Simulation summary

Li2Be4CN2 [P-3m1] by HSE06+D3 => unit cell volume 58.95 Å³, number of formula units Z 1, volume per atom 6.550 Å³
cubic titanium trialuminide by rev-vdW-DF2 => unit cell volume (4 atoms) 62.36 Å³